Calculated properties

With r2SCAN+U, we obtain for Cs₃V₄F₁₂ (R3m) a volume of the conventional unit cell (hexagonal axes, 57 atoms) of 959.9 Å³ and a volume per atom of 16.84 Å³.
With DFT-r2SCAN, we obtain for ZrGe₂ (P4/nmm) a volume of the conventional unit cell of 114.6 Å³ and a number of atoms in the cell of 6.
Calculations on CaCdBiF (P4/nmm) with DFT-PBEsol yield a unit cell volume of 177.2 Å³, a number of formula units Z of 2 and a volume per atom of 22.14 Å³.
Calculations on InAlS₂ (Cm) with DFT-PBEsol yield a conventional cell volume of 374.5 Å³ and a number of atoms in the cell of 16.